Computed values

According to rev-vdW-DF2, w-BN (P6<sub>3</sub>mc) has a volume of the unit cell of 23.80 Å³, a number of atoms in the cell of 4 and a volume per atom of 5.949 Å³.
According to HSEsol, orthorhombic MnCo<sub>2</sub>Sn<sub>3</sub> (Cmmm) (remark: doubtful: it relaxed to a cell whose proportions differ from the given one's by over 8%) has a cell volume (12 atoms) of 224.8 Å³ and a volume per atom of 18.74 Å³.
According to DFT-r2SCAN, LaIrSb (Pnma) has a unit cell volume (12 atoms) of 280.3 Å³.
According to PET-OMAD-S (machine-learned potential), eta2-AlCu (C2/m) has a volume of the unit cell (20 atoms) of 272.0 Å³.
According to SevenNet-l3i5 (machine-learned potential), WNi7 (Fm-3m) has a unit cell volume of 359.9 Å³ and a number of atoms in the cell of 32.
According to rVV10, LaZnSi (I41md) has a volume of the unit cell (12 atoms) of 274.9 Å³ and a volume per atom of 22.91 Å³.
According to r²SCAN+rVV10, triclinic C<sub>14</sub>H<sub>19</sub>CrNO<sub>2</sub>S<sub>2</sub> (P-1) has a volume of the conventional unit cell (Z = 2) of 728.5 Å³.
At the PET-OMat-S (machine-learned potential) level, cubic InLiSn (F-43m) shows a cell volume V of 281.2 Å³ and a number of atoms in the cell of 12.
According to DFT (LDA), orthorhombic VAl (Cmmm) has a unit cell volume (Z = 2) of 54.01 Å³ and a volume per atom of 13.50 Å³.
According to SevenNet-l3i5+D3(BJ) (machine-learned potential), rhombohedral P<sub>2</sub>O<sub>3</sub> (R3m) has a volume of the unit cell (hexagonal axes) of 247.9 Å³, a number of formula units Z of 3 and a volume per atom of 16.52 Å³.
At the DFT-r2SCAN level, rhombohedral Mn<sub>2</sub>Fe<sub>3</sub>Ni<sub>3</sub> (R3m) shows a unit-cell volume (hexagonal axes) of 288.2 Å³ and a number of formula units Z of 3.
At the PBE0 level, monoclinic Cs<sub>3</sub>K<sub>2</sub>Sr<sub>2</sub>Ta<sub>2</sub>O<sub>8</sub>F<sub>3</sub> (P2<sub>1</sub>/c) shows a unit cell volume of 944.8 Å³ and a number of atoms in the cell of 40.
At the SevenNet-l3i5 (machine-learned potential) level, Bi4PO4Cl (C2/m) shows a volume of the unit cell of 389.6 Å³ and a number of formula units Z of 2.
At the EAM (force field) level, CoPt4Ni4 (I4/mmm) shows a cell volume V (18 atoms) of 223.5 Å³ and a volume per atom of 12.41 Å³.
According to mBEEF, SnSi3CGe3 (Amm2) has a unit cell volume (Z = 2) of 295.5 Å³.
At the SevenNet-l3i5 (machine-learned potential) level, rhombohedral Ti<sub>6</sub>WMoC<sub>4</sub> (R3m) shows a volume of the conventional unit cell (hexagonal axes) of 464.5 Å³ and a number of formula units Z of 3.
At the r²SCAN+rVV10 level, cubic Cs<sub>2</sub>TlBi (Fm-3m) shows a conventional cell volume of 719.2 Å³, a number of atoms in the cell of 16 and a volume per atom of 44.95 Å³.
At the PBE+D2 level, orthorhombic NbMo (Cmmm) shows a cell volume of 67.21 Å³ and a number of atoms in the cell of 4.
At the DFT-r2SCAN level, tetragonal VMnPd<sub>2</sub> (I4/mmm) shows a unit cell volume (Z = 2) of 116.2 Å³.
At the DFT-r2SCAN level, Co2Ni (P-3m1) shows a unit-cell volume of 31.86 Å³ and a number of formula units Z of 1.
At the DFT-HSE06 level, tetragonal Sn<sub>3</sub>Pb (I-42d) shows a cell volume V of 457.8 Å³, a number of atoms in the cell of 16 and a volume per atom of 28.62 Å³.
At the r²SCANh level, Cs4BiO3I (P3m1) shows a unit cell volume (9 atoms) of 314.5 Å³.
According to DFT-r2SCAN, triclinic Na<sub>2</sub>Sb<sub>2</sub>STe<sub>2</sub>Se (P1) has a unit-cell volume of 247.2 Å³, a number of formula units Z of 1 and a volume per atom of 30.90 Å³.
At the r²SCAN+rVV10 level, TiNF (P4/nmm) shows a unit-cell volume of 68.34 Å³ and a number of formula units Z of 2.